DFT results

## YCCl [C2/m]
r²SCAN+rVV10 results
mean in-plane plasma energy ħω_p: 4.84 eV